* hexagonal lanthanum(III) oxide, Hf-vacancy pair (Hf_{La}–v_{La}): HSE06 binding energy (positive if they attract) (Fermi level at mid-gap) 0.63 eV
* diamond cubic silicon in Fd-3m, No. 227, N-Ni pair (N_{Si}–Ni_{i}): HSE06 (remark: the host may rearrange around N_Si–Ni_i(0)) binding energy (positive if they attract) (N_Si(0) + Ni_i(0) → N_Si–Ni_i(0)) 0.45 eV